{"compound": "intermetallic NiPt5", "space_group": "No. 65", "method": "r²SCAN", "root-mean-square displacement of Ni along one axis at 0 K [Å]": 0.043, "root-mean-square displacement of Pt along one axis at 0 K [Å]": 0.029}
{"compound": "MnRb2P2S6", "space_group": "No. 14", "method": "r2SCAN+rVV10", "root-mean-square displacement of Rb along one axis at 0 K [Å]": 0.061, "root-mean-square displacement of Mn along one axis at 0 K [Å]": 0.056, "root-mean-square displacement of P along one axis at 0 K [Å]": 0.049, "root-mean-square displacement of S along one axis at 0 K [Å]": 0.061}
{"compound": "sodium lithium niobium selenide NaLiNb2Se4", "space_group": "No. 164", "method": "r²SCAN", "root-mean-square displacement of Na along one axis at 0 K [Å]": 0.067, "root-mean-square displacement of Li along one axis at 0 K [Å]": 0.098, "root-mean-square displacement of Nb along one axis at 0 K [Å]": 0.034, "root-mean-square displacement of Se along one axis at 0 K [Å]": 0.038}
{"compound": "distrontium germanide (Sr2Ge)", "space_group": "No. 225", "method": "r²SCAN", "root-mean-square displacement of Sr along one axis at 0 K [Å]": 0.048, "root-mean-square displacement of Ge along one axis at 0 K [Å]": 0.047}